r2SCAN gives RhPTe (Pbca) an isochoric specific heat at 298 K of 0.257 J/(g K).

r2SCAN gives SrSnS3 (Pnma) an isochoric specific heat at 298 K of 0.382 J/(g K).

r2SCAN+rVV10 gives Ba2Ag2ThSe5 (C2/m) an isochoric specific heat at 298 K of 0.217 J/(g K).

r2SCAN+rVV10 gives TlBiSe2 (R-3m) an isochoric specific heat at 298 K of 0.172 J/(g K).

r2SCAN+rVV10 gives SnTe2Se6 (C2/m) an isochoric specific heat at 298 K of 0.256 J/(g K).

r2SCAN+rVV10 predicts that Na6SnCl8 (Fm-3m) has an isochoric specific heat at 298 K of 0.664 J/(g K).

r2SCAN+U predicts that BaV3O8 (P-1) has an isochoric specific heat at 298 K of 0.530 J/(g K).

r2SCAN gives BaIrF6 (R-3) an isochoric specific heat at 298 K of 0.379 J/(g K).

r2SCAN+rVV10 predicts that BiO(NO3) (Pcca) has an isochoric specific heat at 298 K of 0.359 J/(g K).

r2SCAN+U gives natisite-type Li2VSiO5 an isochoric specific heat at 298 K of 0.886 J/(g K).